Computed values

| Formula | Symmetry | Functional | Remark | Result |
|---|---|---|---|---|
| rhombohedral Hg$_{3}$MgS$_{2}$Se$_{2}$ | R3m | hybrid DFT (HSE06) | - | cell volume V (hexagonal axes) 644.6 Å³; number of atoms in the cell 24 |
| NaCl-type InP | - | TM | - | cell volume V (Z = 4) 162.0 Å³ |
| ZnCoTe2 | P-4m2 | DFT-LDA | doubtful: it relaxed to a cell whose proportions differ from the given one's by over 8% | cell volume V (4 atoms) 83.89 Å³; volume per atom 20.97 Å³ |
| monoclinic zirconium copper arsenide Zr$_{2}$CuAs | P2$_{1}$/m | DFT (r2SCAN) | - | cell volume V (Z = 2) 144.2 Å³ |
| cubic Ta-Ag compound TaAg | Pm$\bar{3}$m | DFT (PBEsol) | - | cell volume V 34.47 Å³; number of formula units Z 1; volume per atom 17.23 Å³ |
| CuO | P42/mmc | DFT (r2SCAN) | - | cell volume V (Z = 2) 43.04 Å³ |
| orthorhombic Al$_{3}$As$_{2}$GaP$_{2}$ | Cmm2 | GFN1-xTB (tight binding) | - | cell volume V 348.7 Å³; number of formula units Z 2; volume per atom 21.80 Å³ |
| hexagonal Ti-In compound Ti$_{2}$In | P6$_{3}$/mmc | DFT (r2SCAN) | - | cell volume V 110.3 Å³; number of atoms in the cell 6 |